Calculated properties

[r²SCAN+rVV10] SrC [C2/m]: interband imaginary permittivity ε″ at 3 eV = 1.4, interband imaginary permittivity ε″ at 5 eV = 2.1
[r2SCAN meta-GGA] AuPd₁₂Hf₃ [P4/mmm]: interband imaginary permittivity ε″ at 0.5 eV = 27, interband imaginary permittivity ε″ at 0.75 eV = 22, interband imaginary permittivity ε″ at 1 eV = 21, interband imaginary permittivity ε″ at 1.25 eV = 15, interband imaginary permittivity ε″ at 1.5 eV = 16, interband imaginary permittivity ε″ at 2 eV = 30
[r2SCAN meta-GGA] CoNiAs2 [P-3m1]: interband imaginary permittivity ε″ at 3 eV = 7.7, interband imaginary permittivity ε″ at 5 eV = 13
[r2SCAN meta-GGA] GaSc₄S₃ [I4/mmm]: interband imaginary permittivity ε″ at 3 eV = 8.2, interband imaginary permittivity ε″ at 5 eV = 5.1
[r2SCAN meta-GGA] SnAgCu₄ [F4̄3m]: interband imaginary permittivity ε″ at 3 eV = 11, interband imaginary permittivity ε″ at 5 eV = 5.3
[r2SCAN meta-GGA] Rh₄ZrHf₂Mg [R3̄m]: interband imaginary permittivity ε″ at 0.5 eV = 46, interband imaginary permittivity ε″ at 0.75 eV = 24, interband imaginary permittivity ε″ at 1 eV = 15, interband imaginary permittivity ε″ at 1.25 eV = 14, interband imaginary permittivity ε″ at 1.5 eV = 14, interband imaginary permittivity ε″ at 2 eV = 9.6
[r2SCAN meta-GGA] AgSe [C2/c]: interband imaginary permittivity ε″ at 0.5 eV = 11, interband imaginary permittivity ε″ at 0.75 eV = 6.7, interband imaginary permittivity ε″ at 1 eV = 8.3, interband imaginary permittivity ε″ at 1.25 eV = 12, interband imaginary permittivity ε″ at 1.5 eV = 14, interband imaginary permittivity ε″ at 2 eV = 10
[r2SCAN meta-GGA] Y4SiCSb [Cmcm]: interband imaginary permittivity ε″ at 0.5 eV = 25, interband imaginary permittivity ε″ at 0.75 eV = 20, interband imaginary permittivity ε″ at 1 eV = 14, interband imaginary permittivity ε″ at 1.25 eV = 10, interband imaginary permittivity ε″ at 1.5 eV = 9.4, interband imaginary permittivity ε″ at 2 eV = 12
[r2SCAN meta-GGA] InRh₃Sc₂ [P4/mmm]: interband imaginary permittivity ε″ at 3 eV = 9.0, interband imaginary permittivity ε″ at 5 eV = 13
[r2SCAN meta-GGA] Sc₅O₆ [C2/m]: interband imaginary permittivity ε″ at 3 eV = 0.56, interband imaginary permittivity ε″ at 5 eV = 0.05
[r2SCAN meta-GGA] Al₂Ga₉Ag [C2/m]: interband imaginary permittivity ε″ at 3 eV = 11, interband imaginary permittivity ε″ at 5 eV = 1.9
[r2SCAN meta-GGA] Ru₂HfSc [P4/mmm]: interband imaginary permittivity ε″ at 0.5 eV = 20, interband imaginary permittivity ε″ at 0.75 eV = 9.8, interband imaginary permittivity ε″ at 1 eV = 3.0, interband imaginary permittivity ε″ at 1.25 eV = 3.5, interband imaginary permittivity ε″ at 1.5 eV = 9.7, interband imaginary permittivity ε″ at 2 eV = 19
[r2SCAN meta-GGA] GaIn₂Au₃ [Cmcm]: interband imaginary permittivity ε″ at 0.5 eV = 78, interband imaginary permittivity ε″ at 0.75 eV = 55, interband imaginary permittivity ε″ at 1 eV = 37, interband imaginary permittivity ε″ at 1.25 eV = 30, interband imaginary permittivity ε″ at 1.5 eV = 29, interband imaginary permittivity ε″ at 2 eV = 22
[r2SCAN meta-GGA] TiVWAl [F-43m]: interband imaginary permittivity ε″ at 3 eV = 20, interband imaginary permittivity ε″ at 5 eV = 11
[r2SCAN meta-GGA] Au₂RhCa₆ [P6̄2m]: interband imaginary permittivity ε″ at 3 eV = 4.4, interband imaginary permittivity ε″ at 5 eV = 4.0
[r2SCAN meta-GGA] ZnRhNb [Imm2]: interband imaginary permittivity ε″ at 3 eV = 20, interband imaginary permittivity ε″ at 5 eV = 11